Calculated properties

Within DFT (r2SCAN), Sc4PdTe (space group Pnma, no. 62) is found to have a minimum scandium–palladium bond distance d_min of 2.70 Å and a minimum scandium–tellurium bond distance d_min of 2.96 Å.
CrV3O8 (space group Cm, no. 8) was studied in r²SCAN+U, where its minimum vanadium–oxygen bond distance d_min equals 1.64 Å and its minimum chromium–oxygen bond distance d_min equals 1.93 Å.
Within DFT (r2SCAN), LaMg2Pt2 (space group I4/mmm, no. 139) is found to have a minimum magnesium–platinum bond distance d_min of 2.70 Å and a minimum lanthanum–platinum bond distance d_min of 3.22 Å.
Rb3Y3NbS8 (space group R-3m, no. 166) was studied in r²SCAN+rVV10, where its minimum niobium–sulfur bond distance d_min equals 2.55 Å, its minimum yttrium–sulfur bond distance d_min equals 2.72 Å and its minimum rubidium–sulfur bond distance d_min equals 3.27 Å.